We ran r2SCAN+rVV10 on BaYPdTe$_{3}$ (space group Cmcm) and found that its unit cell volume (Z = 4) is 736.1 Å³.
When Co5O8 (space group R-3m) is calculated with r2SCAN+U, the unit cell volume (hexagonal axes) is 386.9 Å³ and the number of formula units Z is 3.
We ran PET-OMat-S (machine-learned potential) on VMn$_{4}$Mo$_{5}$ (space group P4/mmm) and found that its unit cell volume (10 atoms) is 135.8 Å³.
We ran SevenNet-0 (machine-learned potential) on RuFeO3 (space group R3m) and found that its unit cell volume (hexagonal axes) is 190.8 Å³ and its number of atoms in the cell is 15.
When pyrite-type MgO$_{2}$ is calculated with DFT-r2SCAN, the unit cell volume (Z = 4) is 112.4 Å³.
When AgHg$_{2}$BSe$_{4}$ (space group I$\bar{4}$) is calculated with r2SCAN+rVV10, the unit cell volume (Z = 2) is 380.3 Å³.
We ran DFT-HSE06 on Sr$_{3}$PbSn$_{2}$O$_{9}$ (space group P$\bar{3}$m1) and found that its unit cell volume is 208.3 Å³ and its number of formula units Z is 1.
We ran DFT-PBE on La$_{2}$ZnMo$_{3}$O$_{10}$ (space group I$\bar{4}$m2) and found that its unit cell volume (Z = 2) is 419.4 Å³ and its volume per atom is 13.11 Å³.
When TiAgAl (space group P6$_{3}$/mmc) is calculated with PET-OMat-S (machine-learned potential), the unit cell volume (6 atoms) is 100.6 Å³ and the volume per atom is 16.76 Å³.
We ran MACE-MPA-0 (machine-learned potential) on Mg$_{3}$Zn$_{2}$CdTe$_{6}$ (space group P31m) and found that its unit cell volume is 400.5 Å³, its number of atoms in the cell is 12 and its volume per atom is 33.38 Å³.
We ran DFT (LDA) on RuPtGa$_{2}$ (space group P4/mmm) and found that its unit cell volume (4 atoms) is 54.48 Å³.
When Pt$_{2}$GeP$_{2}$S (space group Pca2$_{1}$) is calculated with DFT-HSE06, the unit cell volume (24 atoms) is 386.9 Å³.
We ran DFT-r2SCAN on NiPdS$_{2}$ (space group P$\bar{4}$m2) and found that its unit cell volume (Z = 2) is 137.3 Å³.
When In$_{2}$NP (space group R3m) is calculated with DFT-PBE, the unit cell volume (hexagonal axes, 12 atoms) is 252.1 Å³.
We ran r2SCAN+D3(BJ)-ATM on RbCdInBr$_{6}$ (space group P312) and found that its unit cell volume is 322.9 Å³ and its number of atoms in the cell is 9.
We ran DFT-r2SCAN on BaGa$_{3}$Ge (space group I4mm) and found that its unit cell volume (Z = 2) is 226.8 Å³ and its volume per atom is 22.68 Å³.
When rutile HfO$_{2}$ is calculated with SevenNet-l3i5+D3(BJ) (machine-learned potential), the unit cell volume (Z = 2) is 75.37 Å³ and the volume per atom is 12.56 Å³.
When Ta5V (space group Cmmm) is calculated with SevenNet-l3i5 (machine-learned potential), the unit cell volume is 210.9 Å³ and the number of atoms in the cell is 12.
We ran DFT-r2SCAN on Ra$_{3}$MgNb$_{2}$O$_{9}$ (space group P$\bar{3}$m1) and found that its unit cell volume (15 atoms) is 214.7 Å³.
We ran r2SCAN+rVV10 on Sn$_{3}$Se$_{7}$ (space group C2/m) and found that its unit cell volume (Z = 4) is 1079 Å³ and its volume per atom is 26.97 Å³.
We ran DFT-PBEsol on InGeTe$_{2}$ (space group R$\bar{3}$m) and found that its unit cell volume (hexagonal axes) is 327.7 Å³ and its number of formula units Z is 3.
We ran DFT-PBEsol on Fr$_{4}$Pd$_{2}$SbAs (space group Amm2) and found that its unit cell volume is 625.8 Å³ and its number of atoms in the cell is 16.
When ScYO$_{3}$ (space group R32) is calculated with MACE-MPA-0 (machine-learned potential), the unit cell volume (hexagonal axes) is 403.1 Å³ and the number of formula units Z is 6.
We ran DFT-r2SCAN on TiIrAu (space group C2/m) and found that its unit cell volume (Z = 4) is 190.0 Å³.
When K$_{2}$TbScTe$_{4}$ (space group P2/m) is calculated with r2SCAN+rVV10, the unit cell volume (Z = 1) is 268.4 Å³.
When LiScInAl (space group Pmmm) is calculated with PET-OMAD-S (machine-learned potential) (remark: doubtful: it relaxed to a cell whose proportions differ from the given one's by over 8%), the unit cell volume is 76.12 Å³, the number of formula units Z is 1 and the volume per atom is 19.03 Å³.
When Sr$_{3}$Cu$_{2}$Ge$_{3}$ (space group Cmcm) is calculated with DFT-PBEsol, the unit cell volume (Z = 4) is 761.8 Å³.
We ran DFT-PBEsol on Hf$_{2}$CrN (space group P6$_{3}$/mmc) (remark: not the ground state) and found that its unit cell volume is 116.9 Å³, its number of atoms in the cell is 8 and its volume per atom is 14.61 Å³.
We ran DFT-r2SCAN on BaSrAuSb (space group F$\bar{4}$3m) and found that its unit cell volume is 529.0 Å³, its number of formula units Z is 4 and its volume per atom is 33.06 Å³.
When 9R-BaRuO$_{3}$ is calculated with SCAN, the unit cell volume (hexagonal axes, 45 atoms) is 618.8 Å³ and the volume per atom is 13.75 Å³.
When NaGd$_{2}$Os$_{5}$Si$_{5}$ (space group P4/nmm) is calculated with DFT-r2SCAN, the unit cell volume (Z = 4) is 907.9 Å³.
We ran r2SCAN+U on brannerite CdV$_{2}$O$_{6}$ and found that its unit cell volume (18 atoms) is 214.4 Å³.